Compound & Symmetry & Method & Remark & Result & measured \\
\hline
LiBiTc2O6 & R-3 & r2SCAN meta-GGA & - & largest atomic moment 1.60 μB; magnetisation 0.00 T; lead of parallel spins over the best other order -211 meV per magnetic atom & - \\
NbVCl6 & R3 & r²SCAN+U+rVV10 & - & largest atomic moment 2.35 μB; magnetisation 0.00 T & - \\
NiF3 & R-3 & PBE+U & - & largest atomic moment 1.72 μB; magnetisation 0.25 T; lead of parallel spins over the best other order 207 meV per magnetic atom & - \\
Fe$_{9}$Si$_{5}$O$_{20}$ & C2 & r²SCAN+U & the magnetic order is undecided & largest atomic moment 3.78 μB & - \\
spinel Cr$_{2}$MgO$_{4}$ & - & r²SCAN+U & - & largest atomic moment 2.44 μB; magnetisation 0.00 T; lead of parallel spins over the best other order -26 meV per magnetic atom & ordered moment 2.63 μB (for Cr, 4.2 K) \\
ZrSc$_{2}$ThSb$_{2}$ & P222$_{1}$ & r²SCAN+rVV10 & the magnetic order is undecided & largest atomic moment 0.55 μB; magnetisation 0.00 T; size of the spin polarisation at Fermi level 0.0 %; lead of parallel spins over the best other order -2.5 meV per magnetic atom & - \\
IrY$_{4}$I$_{5}$ & C2/m & r²SCAN+rVV10 & the magnetic order is undecided & largest atomic moment 0.09 μB; magnetisation 0.04 T; size of the spin polarisation at Fermi level 62 %; lead of parallel spins over the best other order 3 meV per magnetic atom & - \\
FeCoCa$_{2}$O$_{6}$ & P2$_{1}$/c & r²SCAN+U & - & largest atomic moment 3.09 μB; magnetisation 0.77 T; size of the spin polarisation at Fermi level 100 %; lead of parallel spins over the best other order 38 meV per magnetic atom & - \\
Ti$_{3}$Li$_{3}$O$_{7}$ & R3 & r2SCAN meta-GGA & - & largest atomic moment 0.27 μB & - \\
PtMgEu & Pnma & r2SCAN meta-GGA & - & largest atomic moment 6.78 μB; magnetisation 1.21 T; size of the spin polarisation at Fermi level 49 %; lead of parallel spins over the best other order 6 meV per magnetic atom & - \\
IrMnB$_{4}$ & Pmm2 & r²SCAN+rVV10 & - & largest atomic moment 1.41 μB; magnetisation 0.00 T; size of the spin polarisation at Fermi level 0.0 %; lead of parallel spins over the best other order -55 meV per magnetic atom & - \\
YMnCo$_4$ & P6$_3$/mmc & r2SCAN meta-GGA & - & largest atomic moment 3.27 μB; magnetisation 1.30 T; size of the spin polarisation at Fermi level 47 %; lead of parallel spins over the best other order 163 meV per magnetic atom & - \\